Calculations on monoclinic K$_2$O$_5$Sn$_2$ in C2/m, No. 12 with r²SCAN yield a volume of the unit cell (Z = 2) of 322.2 Å³.

With PBE+U, we obtain for orthorhombic EuF$_6$Zr in Cmme, No. 67 a cell volume V (Z = 4) of 460.2 Å³.

Calculations on rhombohedral Ga$_2$Nb$_3$Ru$_3$ in R3m, No. 160 with PET-MAD-S 1.6 (machine-learned potential) yield a volume of the conventional unit cell (hexagonal axes, Z = 3) of 369.8 Å³.

Calculations on orthorhombic CsNa$_2$Sb in Pmmn, No. 59 with r2SCAN+rVV10 yield a unit cell volume of 304.2 Å³ and a number of atoms in the cell of 8.

Calculations on orthorhombic MgNi$_2$Sb in Immm, No. 71 with GAM yield a cell volume V of 115.5 Å³ and a number of atoms in the cell of 8.

With r2SCANh, we obtain for skutterudite As$_3$Co a unit cell volume of 545.9 Å³ and a number of atoms in the cell of 32.

With SCAN, we obtain for tetragonal AgCu$_2$InSe$_4$Ti in P$\bar{4}$2m, No. 111 a unit cell volume of 225.6 Å³, a number of atoms in the cell of 9 and a volume per atom of 25.07 Å³.

Calculations on tetragonal Mo$_2$Pd$_3$ in I4/mmm, No. 139 with MEAM (force field) (remark: doubtful: it relaxed to a cell whose proportions differ from the given one's by over 8%) yield a conventional cell volume of 149.7 Å³ and a number of formula units Z of 2.

Calculations on orthorhombic B$_6$Ho$_2$Ni$_3$ in Cmmm, No. 65 with GGA-PBE yield a cell volume of 229.9 Å³ and a number of formula units Z of 2.

Calculations on monoclinic AgCoCu$_2$ in P2/m, No. 10 with GGA-PBE yield a conventional cell volume (Z = 1) of 53.15 Å³.

Calculations on tetragonal AuNp$_2$Sb$_4$ in P$\bar{4}$m2, No. 115 with r2SCAN+rVV10 yield a volume of the conventional unit cell (7 atoms) of 187.7 Å³.

Calculations on Pd2Ag2Al in I4/mmm with GGA-PBEsol yield a volume of the conventional unit cell (10 atoms) of 151.3 Å³.

Calculations on LaCuAl6 in P4/mmm with LAK yield a cell volume V (8 atoms) of 156.2 Å³.

Calculations on rhombohedral Al$_6$MoO$_{12}$ in R$\bar{3}$, No. 148 with PBEsol0 yield a cell volume (hexagonal axes) of 502.5 Å³ and a number of formula units Z of 3.

With HSE, we obtain for monoclinic Na$_2$O$_4$PtZn in P2/c, No. 13 a cell volume V (Z = 2) of 175.5 Å³ and a volume per atom of 10.97 Å³.

With r²SCAN, we obtain for monoclinic ClNpO$_8$P$_2$ in C2/m, No. 12 a unit cell volume of 401.3 Å³ and a number of formula units Z of 2.

Calculations on PdTeSe in Pmn21 with r²SCAN yield a cell volume V of 140.3 Å³ and a number of formula units Z of 2.

Calculations on hexagonal BaCs$_3$SbTe in P$\bar{6}$m2, No. 187 with r2SCAN+rVV10 yield a cell volume of 264.2 Å³, a number of formula units Z of 1 and a volume per atom of 44.04 Å³.

With SevenNet-0 (machine-learned potential), we obtain for tetragonal AsIn$_6$P$_5$ in P$\bar{4}$m2, No. 115 a volume of the unit cell (12 atoms) of 322.4 Å³.

Calculations on monoclinic CoPZr$_2$ in P2$_1$/m, No. 11 with MACE-MPA-0 (machine-learned potential) yield a unit cell volume of 132.5 Å³, a number of formula units Z of 2 and a volume per atom of 16.56 Å³.

Calculations on rhombohedral Bi$_2$KO$_6$Sc in R3, No. 146 with HSE yield a cell volume (hexagonal axes) of 449.1 Å³, a number of atoms in the cell of 30 and a volume per atom of 14.97 Å³.

With PET-MAD-S 1.6 (machine-learned potential), we obtain for tetragonal CuHfTi in I4mm, No. 107 a unit-cell volume (Z = 2) of 101.1 Å³.

With PET-MAD-S 1.6 (machine-learned potential), we obtain for orthorhombic PtTi$_5$ in Cmmm, No. 65 a unit cell volume of 198.8 Å³ and a number of formula units Z of 2.

Calculations on Zr4GaCdC2 in P-6m2 with GGA-PBEsol yield a unit cell volume (8 atoms) of 137.9 Å³.